{"compound": "AgSb2Te3", "space_group": "Immm", "method": "r2SCAN+rVV10", "energy above the ground-state hull [meV atom⁻¹]": 61, "energy of cohesion [eV/atom]": 2.76, "density of states at the Fermi energy [per eV per atom]": 0.41, "unenhanced Sommerfeld coefficient γ [mJ/(mol K²)]": 5.82, "theoretical density [g/cc]": 7.05, "formation enthalpy with spin-orbit coupling [eV/atom]": -0.044}
{"compound": "MgNbNi2Sn2", "space_group": "R3m", "method": "r²SCAN", "energy above the ground-state hull [meV atom⁻¹]": 0.0, "energy of cohesion [eV/atom]": 4.30, "density of states at the Fermi energy [per eV per atom]": 0.45, "unenhanced Sommerfeld coefficient γ [mJ/(mol K²)]": 6.36, "theoretical density [g/cc]": 7.21, "formation enthalpy with spin-orbit coupling [eV/atom]": -0.304}
{"compound": "CuGe2As3", "space_group": "No. 44", "method": "r²SCAN", "energy above the ground-state hull [meV atom⁻¹]": 6, "energy of cohesion [eV/atom]": 3.44, "density of states at the Fermi energy [per eV per atom]": 0.08, "unenhanced Sommerfeld coefficient γ [mJ/(mol K²)]": 1.20, "theoretical density [g/cc]": 5.45}
{"compound": "InNi6Y12", "space_group": "No. 204", "method": "r²SCAN", "energy above the ground-state hull [meV atom⁻¹]": 0.0, "energy of cohesion [eV/atom]": 4.54, "density of states at the Fermi energy [per eV per atom]": 0.89, "unenhanced Sommerfeld coefficient γ [mJ/(mol K²)]": 39.7, "theoretical density [g/cc]": 5.53}
{"compound": "ZnRh2CoSc4", "space_group": "No. 166", "method": "r²SCAN", "energy above the ground-state hull [meV atom⁻¹]": 43, "energy of cohesion [eV/atom]": 4.83, "density of states at the Fermi energy [per eV per atom]": 0.39, "unenhanced Sommerfeld coefficient γ [mJ/(mol K²)]": 7.44, "theoretical density [g/cc]": 6.30}
{"compound": "AgCu3", "space_group": "No. 166", "method": "r²SCAN", "energy above the ground-state hull [meV atom⁻¹]": 116, "energy of cohesion [eV/atom]": 3.52, "density of states at the Fermi energy [per eV per atom]": 0.28, "unenhanced Sommerfeld coefficient γ [mJ/(mol K²)]": 2.60, "theoretical density [g/cc]": 9.48}
{"compound": "Sr5Ca2Sn3N2", "space_group": "Cmmm", "method": "r²SCAN", "energy above the ground-state hull [meV atom⁻¹]": 5, "energy of cohesion [eV/atom]": 3.56, "density of states at the Fermi energy [per eV per atom]": 0.10, "unenhanced Sommerfeld coefficient γ [mJ/(mol K²)]": 2.8, "theoretical density [g/cc]": 4.53, "formation enthalpy with spin-orbit coupling [eV/atom]": -0.848}
{"compound": "α-Pt12Si5", "method": "r²SCAN", "energy above the ground-state hull [meV atom⁻¹]": 92, "energy of cohesion [eV/atom]": 5.99, "density of states at the Fermi energy [per eV per atom]": 0.31, "unenhanced Sommerfeld coefficient γ [mJ/(mol K²)]": 12.6, "theoretical density [g/cc]": 16.35, "formation enthalpy with spin-orbit coupling [eV/atom]": -0.569, "expt.": "density = 16.83 g/cm³ (α, high-temperature, Pt12Si5 type)"}
{"compound": "AlNiCo3Ge3", "space_group": "No. 146", "method": "r²SCAN", "energy above the ground-state hull [meV atom⁻¹]": 65, "energy of cohesion [eV/atom]": 4.45, "density of states at the Fermi energy [per eV per atom]": 0.16, "unenhanced Sommerfeld coefficient γ [mJ/(mol K²)]": 2.96, "theoretical density [g/cc]": 8.33}
{"compound": "ordered ZrPdCuIn0.5Ga0.5", "space_group": "No. 115", "method": "r²SCAN", "energy above the ground-state hull [meV atom⁻¹]": 43, "energy of cohesion [eV/atom]": 4.61, "density of states at the Fermi energy [per eV per atom]": 0.35, "unenhanced Sommerfeld coefficient γ [mJ/(mol K²)]": 3.32, "theoretical density [g/cc]": 8.95}
{"compound": "Ta3In2Te6", "space_group": "No. 155", "method": "r2SCAN+rVV10", "energy above the ground-state hull [meV atom⁻¹]": 94, "energy of cohesion [eV/atom]": 4.44, "density of states at the Fermi energy [per eV per atom]": 0.37, "unenhanced Sommerfeld coefficient γ [mJ/(mol K²)]": 9.5, "theoretical density [g/cc]": 8.24, "formation enthalpy with spin-orbit coupling [eV/atom]": -0.312}
{"compound": "Rh6SmGe4", "space_group": "No. 187", "method": "r²SCAN", "energy above the ground-state hull [meV atom⁻¹]": 0.0, "density of states at the Fermi energy [per eV per atom]": 0.35, "unenhanced Sommerfeld coefficient γ [mJ/(mol K²)]": 9.0, "theoretical density [g/cc]": 10.32}
{"compound": "In2IrY", "space_group": "No. 63", "method": "r²SCAN", "energy above the ground-state hull [meV atom⁻¹]": 0.0, "energy of cohesion [eV/atom]": 4.68, "density of states at the Fermi energy [per eV per atom]": 0.56, "unenhanced Sommerfeld coefficient γ [mJ/(mol K²)]": 5.28, "theoretical density [g/cc]": 9.71, "formation enthalpy with spin-orbit coupling [eV/atom]": -0.669}
{"compound": "Y3CaSi8", "space_group": "No. 115", "method": "r²SCAN", "energy above the ground-state hull [meV atom⁻¹]": 66, "energy of cohesion [eV/atom]": 4.84, "density of states at the Fermi energy [per eV per atom]": 0.35, "unenhanced Sommerfeld coefficient γ [mJ/(mol K²)]": 9.7, "theoretical density [g/cc]": 3.74}
{"compound": "Pd8P", "space_group": "No. 139", "method": "r²SCAN", "energy above the ground-state hull [meV atom⁻¹]": 179, "energy of cohesion [eV/atom]": 4.10, "density of states at the Fermi energy [per eV per atom]": 1.18, "unenhanced Sommerfeld coefficient γ [mJ/(mol K²)]": 25.11, "theoretical density [g/cc]": 11.13}
{"compound": "spinel Cr2CuSe4", "method": "r²SCAN", "energy above the ground-state hull [meV atom⁻¹]": 0.0, "energy of cohesion [eV/atom]": 3.71, "density of states at the Fermi energy [per eV per atom]": 0.34, "unenhanced Sommerfeld coefficient γ [mJ/(mol K²)]": 5.53, "theoretical density [g/cc]": 5.75, "expt.": "density = 5.818 g/cm³ (spinel, ceramic, X-ray density)"}
{"compound": "GaPt4Y", "space_group": "No. 63", "method": "r²SCAN", "energy above the ground-state hull [meV atom⁻¹]": 64, "energy of cohesion [eV/atom]": 5.84, "density of states at the Fermi energy [per eV per atom]": 0.39, "unenhanced Sommerfeld coefficient γ [mJ/(mol K²)]": 5.52, "theoretical density [g/cc]": 15.12, "formation enthalpy with spin-orbit coupling [eV/atom]": -0.859}
{"compound": "EuYbSn", "space_group": "P63/mmc", "method": "r²SCAN", "energy above the ground-state hull [meV atom⁻¹]": 0.0, "energy of cohesion [eV/atom]": 3.23, "density of states at the Fermi energy [per eV per atom]": 0.98, "unenhanced Sommerfeld coefficient γ [mJ/(mol K²)]": 6.93, "theoretical density [g/cc]": 8.15, "formation enthalpy with spin-orbit coupling [eV/atom]": -0.741}
{"compound": "PtTa2Se2S4", "space_group": "No. 12", "method": "r2SCAN+rVV10", "energy above the ground-state hull [meV atom⁻¹]": 34, "energy of cohesion [eV/atom]": 5.42, "density of states at the Fermi energy [per eV per atom]": 0.14, "unenhanced Sommerfeld coefficient γ [mJ/(mol K²)]": 2.97, "theoretical density [g/cc]": 7.52, "formation enthalpy with spin-orbit coupling [eV/atom]": -0.909}
{"compound": "GaLa2Si", "space_group": "No. 11", "method": "r²SCAN", "energy above the ground-state hull [meV atom⁻¹]": 0.0, "energy of cohesion [eV/atom]": 4.62, "density of states at the Fermi energy [per eV per atom]": 0.40, "unenhanced Sommerfeld coefficient γ [mJ/(mol K²)]": 3.80, "theoretical density [g/cc]": 5.76}
{"compound": "RuTa5", "space_group": "No. 12", "method": "r²SCAN", "energy above the ground-state hull [meV atom⁻¹]": 0.0, "energy of cohesion [eV/atom]": 7.91, "density of states at the Fermi energy [per eV per atom]": 0.66, "unenhanced Sommerfeld coefficient γ [mJ/(mol K²)]": 9.30, "theoretical density [g/cc]": 16.24, "formation enthalpy with spin-orbit coupling [eV/atom]": -0.235}
{"compound": "SnMgSc6", "space_group": "No. 123", "method": "r²SCAN", "energy above the ground-state hull [meV atom⁻¹]": 34, "energy of cohesion [eV/atom]": 3.87, "density of states at the Fermi energy [per eV per atom]": 0.75, "unenhanced Sommerfeld coefficient γ [mJ/(mol K²)]": 14.08, "theoretical density [g/cc]": 3.63, "formation enthalpy with spin-orbit coupling [eV/atom]": -0.231}
{"compound": "face-centered cubic Pt", "method": "r²SCAN", "energy above the ground-state hull [meV atom⁻¹]": 0.0, "energy of cohesion [eV/atom]": 5.68, "unenhanced Sommerfeld coefficient γ [mJ/(mol K²)]": 4.52, "theoretical density [g/cc]": 21.19, "Fermi-level DOS including spin-orbit effects [per eV per atom]": 1.70, "expt.": "cohesive energy = 565.4 kJ/mol, Sommerfeld coefficient = 6.49 mJ/(mol K²) (fcc), density = 21.37 g/cm³ (fcc, 293 K)"}
{"compound": "RhYSb", "space_group": "No. 189", "method": "r²SCAN", "energy above the ground-state hull [meV atom⁻¹]": 50, "energy of cohesion [eV/atom]": 5.10, "density of states at the Fermi energy [per eV per atom]": 0.54, "unenhanced Sommerfeld coefficient γ [mJ/(mol K²)]": 3.81, "theoretical density [g/cc]": 8.26, "formation enthalpy with spin-orbit coupling [eV/atom]": -1.062}